Calculated properties

We ran DFT-r2SCAN on cubic PdSe2 and found that its DOS at the Fermi level is 0.60 per eV per atom.

We ran DFT-r2SCAN on Au1 Ga4 Ni5 (P4/mmm) and found that its DOS at the Fermi level is 0.45 per eV per atom.

When Au2 Ga5 Sr1 (Immm) is calculated with DFT-r2SCAN, the DOS at the Fermi level is 0.31 per eV per atom.

When C6 Nb1 Sc3 Ta2 (C2/m) is calculated with DFT-r2SCAN, the DOS at the Fermi level is 0.13 per eV per atom.

We ran DFT-r2SCAN on Ca5 Sn5 Zn2 (Immm) and found that its DOS at the Fermi level is 0.25 per eV per atom.

We ran r2SCAN+rVV10 on CsAgPuSeS2 (P21/m) and found that its DOS at the Fermi level is 0.27 per eV per atom.

When Nb3Se4S2 (P3m1) is calculated with r2SCAN+rVV10, the DOS at the Fermi level is 0.37 per eV per atom.

We ran DFT-r2SCAN on In1 Pd9 Zr2 (I4mm) and found that its DOS at the Fermi level is 0.40 per eV per atom.

We ran DFT-r2SCAN on Cu4 Ir1 Zn3 (Immm) and found that its DOS at the Fermi level is 0.27 per eV per atom.

We ran DFT-r2SCAN on Hg3 Tm1 (P63/mmc) and found that its DOS at the Fermi level is 0.43 per eV per atom.

When As5 N2 Sr12 (C2/m) is calculated with r2SCAN+rVV10, the DOS at the Fermi level is 0.22 per eV per atom.

When Al2 Co1 Mn1 (P4/mmm) is calculated with DFT-r2SCAN, the DOS at the Fermi level is 0.33 per eV per atom.

We ran DFT-r2SCAN on Rh6 Sc1 Si4 (P-6m2) and found that its DOS at the Fermi level is 0.33 per eV per atom.

When Ca2 Cu2 Ga1 (C2/c) is calculated with DFT-r2SCAN, the DOS at the Fermi level is 0.57 per eV per atom.

When As1 Ca1 Ge1 Ni2 (I4mm) is calculated with DFT-r2SCAN, the DOS at the Fermi level is 0.60 per eV per atom.

When Ag1 Ru1 Sc2 (P4/mmm) is calculated with DFT-r2SCAN, the DOS at the Fermi level is 0.49 per eV per atom.

When Mg2 Pt1 Si1 Sr1 (I4mm) is calculated with DFT-r2SCAN, the DOS at the Fermi level is 0.35 per eV per atom.

We ran DFT-r2SCAN on Rh4 Si2 Zr1 (Pnma) and found that its DOS at the Fermi level is 0.45 per eV per atom.

When Tl3AgU2Te6 (C2/m) is calculated with r2SCAN+rVV10, the DOS at the Fermi level is 0.19 per eV per atom.

We ran DFT-r2SCAN on AgPtAuO4 (Imma) and found that its DOS at the Fermi level is 0.29 per eV per atom.

When NiPd2Zn3 (P4/mmm) is calculated with DFT-r2SCAN, the DOS at the Fermi level is 0.31 per eV per atom.

We ran DFT-r2SCAN on ordered LaNi2Sb0.5As1.5 (P-4m2) and found that its DOS at the Fermi level is 0.44 per eV per atom.

When ordered Ta0.5Nb1.5GaB (P3m1) is calculated with DFT-r2SCAN, the DOS at the Fermi level is 0.23 per eV per atom.

When Ag4 Al1 Ca5 (P4/mmm) is calculated with DFT-r2SCAN, the DOS at the Fermi level is 0.63 per eV per atom.

We ran DFT-r2SCAN on Ca1 Ni10 Ta1 (Pmmm) and found that its DOS at the Fermi level is 0.76 per eV per atom.

When Ga2 Ni1 Pt4 Sc1 (P4/mmm) is calculated with DFT-r2SCAN, the DOS at the Fermi level is 0.36 per eV per atom.

When Fe1 Ge1 Mg1 (P4/nmm) is calculated with DFT-r2SCAN, the DOS at the Fermi level is 0.41 per eV per atom.

When Hf1 Ti5 (Immm) is calculated with DFT-r2SCAN, the DOS at the Fermi level is 0.64 per eV per atom.

When B4 Ca1 W1 (Pbam) is calculated with DFT-r2SCAN, the DOS at the Fermi level is 0.081 per eV per atom.

When CsCuAmS3 (Cmcm) is calculated with r2SCAN+rVV10, the DOS at the Fermi level is 0.41 per eV per atom.

We ran DFT-r2SCAN on Au1 La1 Zn1 (P-6m2) and found that its DOS at the Fermi level is 0.80 per eV per atom.

We ran DFT-r2SCAN on MgAu2Ga2 (P63/mmc) and found that its DOS at the Fermi level is 0.37 per eV per atom.